- VAs2O7 in P21, at T = 600 K: r²SCAN+U median free path (heat carriers) 4.9 nm, median speed (heat carriers) 2.4 km/s, median lifetime (heat carriers) 2.0 ps
- NiZnAl4 in I41/amd: r2SCAN volume 16.0 Å³ per atom